formula, space group, case, theory, "ΔE_ads of O* (DFT, BEEF-vdW) [eV]"
CaNbN2, R-3m, (10-14) surface, "BEEF-vdW, on RPBE's structures", -0.60